First-principles data

At the r²SCAN+U level, FeO₈TaV₂ (Cm) shows a volume of the unit cell of 293.5 Å³ and a number of formula units Z of 2. According to r²SCAN+U, Ba₂CuFeO₅ (P4/mmm) has a unit cell volume (9 atoms) of 123.7 Å³. At the DFT-PBEsol level, Au₃Li (I4/mmm) shows a cell volume (Z = 2) of 127.8 Å³. According to DFT-HSE06, Ba₃O₇V₂ (I4/mmm) has a volume of the unit cell (Z = 2) of 333.6 Å³. At the DFT-PBE level, GaN₂Sc (R3m) shows a volume of the conventional unit cell (hexagonal axes) of 159.1 Å³, a number of formula units Z of 3 and a volume per atom of 13.26 Å³. According to HISS, Ti2Se (P63/mmc) has a unit cell volume of 101.8 Å³ and a number of atoms in the cell of 6. According to WC, InLi₅O₄ (P2/m) has a volume of the unit cell (10 atoms) of 93.31 Å³ and a volume per atom of 9.331 Å³. According to SevenNet-l3i5+D3(BJ) (machine-learned potential), TiO₂ (titania) (P6₃/mmc) has a conventional cell volume of 295.3 Å³ and a number of formula units Z of 4. According to DFT-r2SCAN, Hf₂In₃ (Fdd2) has a unit cell volume (Z = 8) of 870.0 Å³. At the DFT-r2SCAN level, B₇Cd₂Ni₇ (Imma) shows a volume of the conventional unit cell (64 atoms) of 608.0 Å³. According to WC, BaCaAuSb (F-43m) has a unit-cell volume (16 atoms) of 475.8 Å³. According to AM05, SrMgO2 (P4/mmm) has a unit cell volume (Z = 1) of 55.50 Å³. According to DFT-HSE06, AgAlBeTe₃ (Cc) has a unit cell volume (24 atoms) of 663.6 Å³. At the DFT-r2SCAN level, Li₃PtSi (P6₃/mmc) shows a unit cell volume of 151.1 Å³ and a number of formula units Z of 2. According to HISS, CdHg₅S₄Te₂ (P3m1) has a cell volume (Z = 1) of 339.2 Å³. At the PBE+D3 level, C₆Cl₈N₂S₂ (P1̄) shows a unit cell volume (18 atoms) of 389.0 Å³. At the DFT-PBEsol level, SnFeH2 (Cmmm) shows a unit cell volume of 160.1 Å³ and a number of formula units Z of 4. At the DFT-PBEsol level, InN₆Sc₃Y₂ (P3m1) shows a volume of the conventional unit cell (12 atoms) of 149.0 Å³. At the r²SCAN+rVV10 level, ClPbSeTl (P4/mmm) shows a cell volume (Z = 1) of 120.8 Å³. According to DFT-PBEsol, OTi₃Zn (P4/mbm) has a conventional cell volume of 132.3 Å³, a number of formula units Z of 2 and a volume per atom of 13.23 Å³. According to DFT-PBEsol, Rh2O3(II)-type gallia has a conventional cell volume (Z = 4) of 189.5 Å³. According to DFT (LDA), Cu₄GaY (Cmmm) has a unit cell volume (12 atoms) of 171.1 Å³ and a volume per atom of 14.26 Å³. According to r²SCAN+D4, HgNbO₆V (C2/m) has a volume of the unit cell (Z = 4) of 488.9 Å³. According to DFT-r2SCAN, Ti₃VZn₂ (P4/mmm) has a conventional cell volume (Z = 1) of 93.54 Å³ and a volume per atom of 15.59 Å³. According to DFT-r2SCAN, Al₄La₂Pt₃Si₂ (Cmmm) has a unit cell volume (22 atoms) of 428.8 Å³. At the PET-MAD-S 1.6 (machine-learned potential) level, In₃S₄SbTe₂ (Cm) shows a conventional cell volume (Z = 2) of 651.1 Å³ and a volume per atom of 32.55 Å³. At the DFT-r2SCAN level, Ce₂LaPd₂Rh₂Si₄ (Immm) shows a unit-cell volume (Z = 2) of 429.4 Å³ and a volume per atom of 19.52 Å³. According to r²SCAN+U, B₂Cu₂O₅ (C2/m) has a conventional cell volume of 418.0 Å³ and a number of atoms in the cell of 36. According to r²SCAN+D4, Li₂MgS₄Si (Pmn2₁) has a unit cell volume (Z = 2) of 318.1 Å³. At the DFT-PBEsol level, Ge₄SiSn₃ (P4̄3m) shows a unit cell volume of 212.0 Å³ and a number of formula units Z of 1. At the DFT-r2SCAN level, VCr3B4 (Cm) shows a unit cell volume of 134.7 Å³ and a number of formula units Z of 2. According to OFR2, BaYB2O6 (R-3) has a unit cell volume (hexagonal axes, 30 atoms) of 422.4 Å³.